Compound; Symmetry; Method; Energy offset between the first and second valence bands [eV]
Ga2AsS4; P4/nnc; r2SCAN; 0.00
C12H12BN8Tl; P-1; r2SCAN+rVV10; 0.00